Simulation summary

At the r²SCAN+rVV10 level, AlNb4Te8 (R3m) shows a 11 component of the elastic stiffness tensor in Voigt notation of 102 GPa, a 12 component of the elastic stiffness tensor in Voigt notation of 46.3 GPa, a 13 component of the elastic stiffness tensor in Voigt notation of 36.4 GPa, a 33 component of the elastic stiffness tensor in Voigt notation of 112 GPa, a 44 component of the elastic stiffness tensor in Voigt notation of 25.5 GPa and a 14 component of the elastic stiffness tensor in Voigt notation of -4.8 GPa. According to r²SCAN+rVV10, La3Mg2As2S2 (R-3m) has a formation energy from the elements of -1.72 eV/atom.